DFT results

r²SCAN gives MgHgGe2P4 in #82 a volume of the unit cell of 354.9 Å³, a number of formula units Z of 2 and a volume per atom of 22.18 Å³. PBEsol gives Li3Cd in #225 a unit cell volume (16 atoms) of 285.3 Å³. r2SCAN+U+rVV10 gives Ni2MnCl6 in C2/m a cell volume V of 376.9 Å³, a number of atoms in the cell of 18 and a volume per atom of 20.94 Å³. PET-OMat-S (machine-learned potential) predicts that In2GaAs3 in #44 has a unit cell volume (12 atoms) of 331.3 Å³. r²SCAN gives Zn2SSe in Cm a unit cell volume of 506.9 Å³ and a number of formula units Z of 6. PBE predicts that Na2TaAsO6 in #148 has a unit cell volume (hexagonal axes, Z = 3) of 328.0 Å³ and a volume per atom of 10.93 Å³. r²SCAN gives UOS in P4/nmm a conventional cell volume (Z = 2) of 99.39 Å³. PET-OMAD-S+D3(BJ) (machine-learned potential) predicts that Al2B3N5 in #44 has a cell volume of 149.1 Å³ and a number of formula units Z of 2. HSE06+D3 predicts that LiZnCl3 in #36 has a volume of the unit cell (Z = 4) of 421.2 Å³. PET-OMat-S (machine-learned potential) gives CoAl3 in #123 a conventional cell volume (Z = 1) of 55.22 Å³. r²SCAN predicts that CaCu5-type YCu5 in P6/mmm has a volume of the conventional unit cell (6 atoms) of 87.24 Å³ and a volume per atom of 14.54 Å³. MACE-MPA-0 (machine-learned potential) gives Ga2Al2AsSb3 in #6 a cell volume of 226.7 Å³ and a number of formula units Z of 1. WC gives cubic barium tin oxide a unit cell volume (Z = 1) of 70.10 Å³. PBEsol predicts that Ba2TbNbO6 in #87 has a unit cell volume (20 atoms) of 298.2 Å³. PBE predicts that Sr3Fe2O5Cl2 in #139 has a conventional cell volume of 383.8 Å³ and a number of formula units Z of 2. r²SCAN predicts that antiperovskite Fe3SnC in Pm-3m has a conventional cell volume (5 atoms) of 60.65 Å³. r²SCAN predicts that SiC3 in P-4m2 has a cell volume of 32.02 Å³ and a number of atoms in the cell of 4. BLYP gives AgAu4Sb in #187 a unit cell volume of 126.3 Å³ and a number of atoms in the cell of 6. r2SCANh predicts that Au3In(CN)6 in P-31m has a volume of the unit cell (Z = 1) of 320.6 Å³. r²SCAN gives VMoPt12Pd2 in #139 a volume of the conventional unit cell (32 atoms) of 480.8 Å³. PET-OMAD-S+D3(BJ) (machine-learned potential) predicts that ScGaN2 in #31 has a unit cell volume of 98.44 Å³, a number of formula units Z of 2 and a volume per atom of 12.31 Å³. WC gives wurtzite gallium(III) nitride a conventional cell volume of 46.10 Å³ and a number of atoms in the cell of 4. r²SCAN predicts that Zr3MoN6 in #11 has a unit cell volume of 253.0 Å³, a number of atoms in the cell of 20 and a volume per atom of 12.65 Å³. PBE predicts that Gd3O4 in #12 has a conventional cell volume of 448.8 Å³ and a number of formula units Z of 4.